First-principles data

MgCu2WN4 (space group I-42m) by PET-MAD-S 1.6 (machine-learned potential) -> volume of the conventional unit cell 188.9 Å³, number of formula units Z 2
hexagonal WReS₄ (space group P6̄m2) by HSE06+D3(BJ) -> cell volume V 99.35 Å³, number of atoms in the cell 6
monoclinic RbKTl₂Br₄ (space group P2/m) by PET-MAD-S 1.6 (machine-learned potential) -> conventional cell volume 305.7 Å³, number of formula units Z 1
OsAl2B2 (space group P4/mbm) by DFT (PBEsol) -> conventional cell volume (10 atoms) 103.7 Å³
tetragonal YPdAs (space group P4/nmm) by r²SCAN+rVV10 -> unit cell volume (Z = 2) 116.9 Å³
AgAuCuSn (space group P3m1) by PET-OMat-S (machine-learned potential) -> cell volume (Z = 1) 81.01 Å³, volume per atom 20.25 Å³
monoclinic AuAl (space group P2₁/m) by DFT (PBE) -> unit cell volume (Z = 4) 142.0 Å³
tetragonal ScTaO₄ (scandium tantalate) (space group P4̄m2) by DFT (PBE) -> unit cell volume (Z = 1) 64.99 Å³
rhombohedral PdTe₃ (space group R3̄m) by r²SCAN+rVV10 -> volume of the conventional unit cell (hexagonal axes, Z = 3) 308.2 Å³
orthorhombic Zn₂SSe (space group Pmn2₁) by DFT (PBEsol) -> volume of the unit cell 332.8 Å³, number of atoms in the cell 16
monoclinic La₃Te₂S (space group C2/m) by r²SCAN+rVV10 -> unit-cell volume 739.7 Å³, number of formula units Z 4
hexagonal Fe₁₂Co₂P₇ (space group P6̄) by r2SCAN meta-GGA -> cell volume 686.1 Å³, number of formula units Z 3, volume per atom 10.89 Å³
NdMg2Cu9 (space group P63/mmc) by r2SCAN meta-GGA -> cell volume V (Z = 2) 348.5 Å³
Fe3AlO6 (space group R3) by rigid-ion Morse (force field) -> volume of the conventional unit cell (hexagonal axes, Z = 3) 275.3 Å³
C2Cl4N3P (space group Cmcm) by HSE06+D3 -> unit-cell volume (Z = 4) 822.3 Å³
rhombohedral Mg₃CdSe₂Te₂ (space group R3m) by r²SCAN+SOC -> volume of the conventional unit cell (hexagonal axes) 730.9 Å³, number of formula units Z 3